Hg<sub>4</sub>CdSe<sub>5</sub> (I-4m2)
functional: r²SCAN+rVV10
ε′(633 nm): 9.7
absorptive part ε<sub>2</sub> of the complex permittivity for 633 nm light: 4.5

Y<sub>2</sub>AgAu (Fm-3m)
functional: r²SCAN
ε′(633 nm): -3.6
absorptive part ε<sub>2</sub> of the complex permittivity for 633 nm light: 5.7

Sc<sub>3</sub>HfCu<sub>4</sub> (R-3m)
functional: r²SCAN
ε′(633 nm): -1.7
absorptive part ε<sub>2</sub> of the complex permittivity for 633 nm light: 8.8

Y<sub>3</sub>Cu<sub>2</sub>Al (P4/mmm)
functional: r²SCAN
ε′(633 nm): -1.0
absorptive part ε<sub>2</sub> of the complex permittivity for 633 nm light: 18

SrAg<sub>4</sub>Ga (Cmmm)
functional: r²SCAN
ε′(633 nm): -13
absorptive part ε<sub>2</sub> of the complex permittivity for 633 nm light: 10

MoNi<sub>2</sub>Ir (I-4m2)
functional: r²SCAN
ε′(633 nm): 11
absorptive part ε<sub>2</sub> of the complex permittivity for 633 nm light: 37

TiPt<sub>2</sub>Zn<sub>3</sub> (C2/m)
functional: r²SCAN
ε′(633 nm): 8.8
absorptive part ε<sub>2</sub> of the complex permittivity for 633 nm light: 26

NbV<sub>2</sub>Co<sub>9</sub> (P4/mmm)
functional: r²SCAN
ε′(633 nm): 0.49
absorptive part ε<sub>2</sub> of the complex permittivity for 633 nm light: 50

YBi<sub>2</sub>O<sub>4</sub>Te (P4/mmm)
functional: r²SCAN
ε′(633 nm): 3.7
absorptive part ε<sub>2</sub> of the complex permittivity for 633 nm light: 1.1

Ta<sub>2</sub>VB<sub>6</sub> (P6/mmm)
functional: r²SCAN
ε′(633 nm): -16
absorptive part ε<sub>2</sub> of the complex permittivity for 633 nm light: 17

Cu<sub>6</sub>ScO<sub>8</sub>Cl (Fm-3m)
functional: r²SCAN
ε′(633 nm): 6.2
absorptive part ε<sub>2</sub> of the complex permittivity for 633 nm light: 5.5

Ca7Mg (Fm-3m)
functional: r²SCAN
ε′(633 nm): -9.9
absorptive part ε<sub>2</sub> of the complex permittivity for 633 nm light: 4.5

Sr2Pd3InGa4 (P-4m2)
functional: r²SCAN
ε′(633 nm): -9.9
absorptive part ε<sub>2</sub> of the complex permittivity for 633 nm light: 11

Y<sub>3</sub>CuZn<sub>3</sub> (C2/m)
functional: r²SCAN
ε′(633 nm): -8.0
absorptive part ε<sub>2</sub> of the complex permittivity for 633 nm light: 15

La<sub>3</sub>YBi<sub>4</sub> (Cmmm)
functional: r²SCAN+rVV10
ε′(633 nm): 10
absorptive part ε<sub>2</sub> of the complex permittivity for 633 nm light: 11

Pt<sub>2</sub>Ag<sub>4</sub>Au<sub>5</sub> (C2/m)
functional: r²SCAN
ε′(633 nm): -11
absorptive part ε<sub>2</sub> of the complex permittivity for 633 nm light: 13